Computed values

[HSE06 hybrid DFT] AgCuHgSiS4 (space group I-4, #82), Va(Ag): E(0/-1) - E_VBM = 0.06 eV, E_CBM - E(0/-1) = 1.40 eV
[r2SCAN with HSE06 band edges] alpha-Ge3N4, As(Ge), site 6c at 0.08 0.51 0 (remark: further charges may be stable): E(+1/-1) - E_VBM = 3.19 eV, E_CBM - E(+1/-1) = 0.61 eV
[HSE06 hybrid DFT] Zr2N2Se (space group P63/mmc), As on Se's site: E(0/-1) - E_VBM = 0.44 eV, E_CBM - E(0/-1) = 0.72 eV
[r2SCAN+rVV10 with HSE06 band edges] TlBiS2 (space group R-3m), Sn on Bi's site: E(+1/-1) - E_VBM = 0.55 eV, E_CBM - E(+1/-1) = 0.28 eV
[HSE06 hybrid DFT] elpasolite Cs2NaErCl6, O(Cl) (remark: 4f levels left out): E(+1/0) - E_VBM = 1.92 eV, E_CBM - E(+1/0) = 4.80 eV, E(0/-1) - E_VBM = 2.49 eV, E_CBM - E(0/-1) = 4.23 eV
[DD-RSH-CAM] beta-Ca3N2, O(N) (remark: further charges may be stable): E(+1/0) - E_VBM = 2.00 eV, E_CBM - E(+1/0) = 0.02 eV
[r2SCAN+rVV10 with HSE06 band edges] zinc-blende InP (space group F-43m), interstitial Na: E(+1/0) - E_VBM = 1.41 eV, E_CBM - E(+1/0) = 0.01 eV
[HSE06 hybrid DFT] beta-BeO, Cl(O): E(+1/-1) - E_VBM = 7.89 eV, E_CBM - E(+1/-1) = 1.25 eV
[DD-RSH-CAM] YAG (Y3Al5O12) (space group Ia-3d), Si on Al's site, site 24d at 0.38 0 0.25 (remark: further charges may be stable): E(+1/0) - E_VBM = 7.35 eV, E_CBM - E(+1/0) = 0.80 eV, E(0/-1) - E_VBM = 8.14 eV, E_CBM - E(0/-1) = 0.01 eV
[r2SCAN with HSE06 band edges] Au3SnP7 (gold tin phosphide) (space group P2_1/m, #11), Ge(P), site 2e at 0.26 0.25 0.71: E(0/-1) - E_VBM = 0.02 eV, E_CBM - E(0/-1) = 0.46 eV
[r2SCAN with HSE06 band edges] Ag4CdSi2S7 (space group Cc, #9), Co(Cd) (remark: further charges may be stable): E(0/-1) - E_VBM = 1.85 eV, E_CBM - E(0/-1) = 0.53 eV
[HSE06 hybrid DFT] 4H-SiC, O(i)-H(i) complex: E(+1/-1) - E_VBM = 2.42 eV, E_CBM - E(+1/-1) = 0.72 eV
[HSE06 hybrid DFT] ZrO2 glass, Al(i), mean over sites (remark: this method failed its lab check; a learned potential made the glass): E(+2/+1) - E_VBM = 3.98 eV, E_CBM - E(+2/+1) = 1.22 eV, E(+3/+1) - E_VBM = 4.15 eV, E_CBM - E(+3/+1) = 1.06 eV
[r2SCAN with HSE06 band edges] Cu2HgO4 (copper mercury oxide) (space group I4_1/a, #88), Hg(Cu): E(+1/0) - E_VBM = 1.15 eV, E_CBM - E(+1/0) = 0.46 eV
[HSE06 hybrid DFT] Si4N2O5 glass, F(O), mean over sites (remark: this method failed its lab check in oxides; a learned potential made the glass; HSE06 spreads holes too much in silica): E(0/-1) - E_VBM = 3.68 eV, E_CBM - E(0/-1) = 1.77 eV
[DD-RSH-CAM] ZnSc2O4 spinel, Sc(i) (remark: further charges may be stable): E(+3/+2) - E_VBM = 5.72 eV, E_CBM - E(+3/+2) = 0.69 eV
[r2SCAN with HSE06 band edges] SrC2O2N2 (space group R3c, #161), Va(N), site 18b at 0.04 0.13 0.38: E(+1/0) - E_VBM = 2.93 eV, E_CBM - E(+1/0) = 2.45 eV, E(0/-1) - E_VBM = 4.25 eV, E_CBM - E(0/-1) = 1.13 eV
[r2SCAN with HSE06 band edges] CdZn7Se8 (cadmium zinc selenide) (space group F-43m, #216), Va(Zn), site 4b at 0.5 0.5 0.5: E(-1/-2) - E_VBM = 0.88 eV, E_CBM - E(-1/-2) = 1.34 eV
[DD-RSH-CAM] Sr2MgSb2 (strontium magnesium antimonide) (space group Cmc2_1, #36), Sr(i): E(+2/+1) - E_VBM = 1.39 eV, E_CBM - E(+2/+1) = 0.08 eV, E(+1/0) - E_VBM = 1.46 eV, E_CBM - E(+1/0) = 0.02 eV
[r2SCAN meta-GGA] α-Al2O3, Cu(i)-N(O) complex (remark: the host may rearrange around N_O–Cu_i(-2)): E(0/-2) - E_VBM = 6.79 eV
[HSE06 hybrid DFT] scheelite-type ZrSiO4, Nb(Zr): E(+1/0) - E_VBM = 3.08 eV, E_CBM - E(+1/0) = 2.90 eV, E(0/-1) - E_VBM = 5.45 eV
[HSE06 hybrid DFT] Hg2P2O7·2H2O (space group P-1, #2), Va(O), site 2i at 0.12 0.17 0.56 (remark: further charges may be stable): E(+2/0) - E_VBM = 2.69 eV, E_CBM - E(+2/0) = 1.08 eV
[HSE06 hybrid DFT] SrSc2O4 (space group Pnma), Fe on Sc's site, site 4c at 0.07 0.25 0.39 (remark: further charges may be stable): E(+2/+1) - E_VBM = 0.40 eV, E_CBM - E(+2/+1) = 4.76 eV, E(+1/0) - E_VBM = 0.64 eV, E_CBM - E(+1/0) = 4.51 eV, E(0/-1) - E_VBM = 3.01 eV, E_CBM - E(0/-1) = 2.15 eV
[r2SCAN+rVV10 with HSE06 band edges] AgAlSiSe4 (space group I-4), Ti on Al's site: E(+1/0) - E_VBM = 1.02 eV, E_CBM - E(+1/0) = 1.91 eV, E(0/-1) - E_VBM = 2.10 eV, E_CBM - E(0/-1) = 0.84 eV